Simulation summary

rev-vdW-DF2 run on LiGa₃ (Pm-3m, cubic) finished: unit-cell volume (4 atoms) = 66.41 Å³, volume per atom = 16.60 Å³
HSE06 hybrid DFT run on ordered ScP₀.₂₅Sb₀.₇₅ (Cmmm, orthorhombic) finished: unit-cell volume (16 atoms) = 376.1 Å³